DFT-HSE06 run on amorphous Al28.57Mg14.29O57.14, F substitutional on O (remark: this method missed its lab check; a learned potential made the glass) finished: σ of the vertical level E − E_V over sites, q = 0 → +1 = 0.59 eV
DFT-HSE06 run on amorphous Ga2O3, O vacancy (remark: this method missed its lab check; a learned potential made the glass; only 2 of 6 sites gave a value) finished: σ of the vertical level E − E_V over sites, q = -1 → -2 = 0.13 eV
DFT-HSE06 run on amorphous InGaZnO4, Sb on In's site (remark: this method missed its lab check; a learned potential made the glass) finished: σ of the vertical level E − E_V over sites, q = +1 → +2 = 0.24 eV, σ of the vertical level E − E_V over sites, q = 0 → +1 = 0.34 eV
DFT-HSE06 run on amorphous Zr33.33O66.67, interstitial Cu atom (remark: this method missed its lab check; a learned potential made the glass) finished: σ of the vertical level E − E_V over sites, q = +3 → +2 = 0.36 eV, σ of the vertical level E − E_V over sites, q = +2 → +1 = 0.33 eV, σ of the vertical level E − E_V over sites, q = +1 → +2 = 0.24 eV, σ of the vertical level E − E_V over sites, q = 0 → +1 = 0.21 eV, σ of the vertical level E − E_V over sites, q = -1 → 0 = 0.16 eV
DFT-HSE06 run on amorphous HfO2, O vacancy (remark: this method missed its lab check; a learned potential made the glass; only 3 of 12 sites gave a value) finished: σ of the vertical level E − E_V over sites, q = +2 → +1 = 0.12 eV
DFT-HSE06 run on amorphous Zr18.18Al18.18O63.64, Ti substitutional on Zr (remark: this method missed its lab check; a learned potential made the glass; only 3 of 6 sites gave a value) finished: σ of the vertical level E − E_V over sites, q = +1 → 0 = 0.34 eV, σ of the vertical level E − E_V over sites, q = -2 → -1 = 0.22 eV
DFT-HSE06 run on amorphous Ti33.33O66.67, Al substitutional on Ti (remark: this method missed its lab check; a learned potential made the glass) finished: σ of the vertical level E − E_V over sites, q = 0 → -1 = 0.30 eV
DFT-HSE06 run on amorphous Ta28.57O71.43, Pd substitutional on Ta (remark: this method missed its lab check; a learned potential made the glass) finished: σ of the vertical level E − E_V over sites, q = -4 → -3 = 0.47 eV